Computed values

Crystal  Space group  System  Functional  Remark  Lowest Γ-point phonon frequency excluding acoustic modes (imaginary reported as negative) [cm⁻¹]
TaCoSe5  Cmcm  -  rVV10  -  37.97
SSn6Te5  P-3m1  -4.5% equibiaxial strain in (10-10)  DFT (LDA)  doubtful: differences from other cells or methods may come from unequal k-meshes, smearings or other settings  30.36
β-Sn  I41/amd  ε_[001] = +1%, uniaxial  GFN1-xTB (tight binding)  -  -56.63
As2CsK2Rb3  P3m1  pressure: 3 GPa  DFT (r2SCAN)  -  40.53
Al2TaW  Cmmm  -  DFT-PBEsol  -  45.74
CrZr5  P4/mmm  -  DFT (r2SCAN)  -  66.64
YZnSn2  P4/nmm  -  DFT (r2SCAN)  -  50.42
In5As4Sb  R3m  at 0.5 GPa  PET-OMAD-S (machine-learned potential)  -  27.67